| Compound | Symmetry | Theory | Remark | Result |
|---|---|---|---|---|
| Mn2CrGaO5 | P6_3/mmc, hexagonal | PBE+U | - | unit cell volume (18 atoms) 221.2 Å³ |
| Sr2MnNi3Ge4 | P-4m2, tetragonal | r2SCAN | - | unit cell volume 179.0 Å³; number of atoms in the cell 10 |
| SbSeI | P3m1, trigonal | r2SCAN+rVV10 | - | unit cell volume 98.37 Å³; number of formula units Z 1 |
| Mg5Rh4Pd | P4/mmm | r2SCAN | - | unit cell volume (Z = 1) 149.2 Å³ |
| Cd4ZnSe2Te3 | Imm2, orthorhombic | r2SCAN | - | unit cell volume 624.9 Å³; number of atoms in the cell 20 |
| TaNbN | P4/nmm, tetragonal | r2SCAN | - | unit cell volume 78.52 Å³; number of atoms in the cell 6 |
| Cd4SeTe3 | Cc, monoclinic | PET-OMat-S (machine-learned potential) | - | unit cell volume 1110 Å³; number of formula units Z 4 |
| GeSiCSn | P-4m2, tetragonal | PBEsol | - | unit cell volume (8 atoms) 144.6 Å³ |
| NbIrSi | Pnma, orthorhombic | r2SCAN | - | unit cell volume 177.6 Å³; number of formula units Z 4 |
| WMo3S6Se2 | Cm | PET-OMat-S+D3(BJ) (machine-learned potential) | - | unit cell volume (24 atoms) 433.6 Å³ |
| ZnIn2GeN4 | Pna2_1, orthorhombic | r2SCAN | - | unit cell volume 426.6 Å³; number of formula units Z 4 |
| fcc Cu | - | PBEsol | - | unit cell volume (4 atoms) 45.28 Å³ |
| Y2Cu2Sn | P4/mbm | r2SCAN | - | unit cell volume 209.7 Å³; number of atoms in the cell 10 |
| GaB3N2P2 | Pmm2 | GFN1-xTB (tight binding) | doubtful: it relaxed to a cell whose proportions differ from the given one's by over 8% | unit cell volume 122.5 Å³; number of formula units Z 1; volume per atom 15.31 Å³ |
| SnHgS2 | P-3m1, trigonal | rev-vdW-DF2 | - | unit cell volume 105.9 Å³; number of formula units Z 1 |
| Zr3Pt4Sb4 | I-42m | PET-OMAD-S (machine-learned potential) | - | unit cell volume (Z = 2) 501.3 Å³ |